With r²SCAN, we obtain for InNaRb<sub>2</sub>I<sub>3</sub>Cl (Pm) a V/N of 41 Å³/atom.
With r²SCAN, we obtain for the copper zinc fluoride CuZnF<sub>4</sub> (C2/c) an electron effective mass m* of 26.00 mₑ.
With HSE, we obtain for SnZrSrRaO<sub>6</sub> (F-43m) a calculated E<sub>g</sub> of 5.8 eV.
With r²SCAN, we obtain for La<sub>2</sub>(SeO<sub>4</sub>)<sub>3</sub> (lanthanum selenate) (C2/c) a band gap E<sub>g</sub> neglecting spin-orbit coupling (r2SCAN) of 4.81 eV.